| Crystal | Space group | Case | Functional | Volume [Å³ per atom] |
|---|---|---|---|---|
| Li3CeSb2 | P-3m1 | - | DFT (r2SCAN) | 23 |
| H2HgNCl | Pmma | +0.5% uniaxial strain along [010] | HSE06+D3 | 15 |